{"compound": "RbF·H2O", "space_group": "Pnma", "method": "HSE06 hybrid DFT", "net moment per formula unit [μB]": 0.00}
{"compound": "SnMoO4", "space_group": "P21/c", "method": "r2SCAN meta-GGA", "magnetic moment per formula unit [μB]": 0.00}
{"compound": "Cs3LiInSn2Bi", "space_group": "P2_12_12_1", "method": "HSEsol", "net magnetic moment per f.u. [Bohr magnetons]": 0.00}
{"compound": "intermetallic Mn2AgZn", "space_group": "P4/mmm", "method": "DFT (PBE)", "total magnetic moment [μB per formula unit]": 0.00}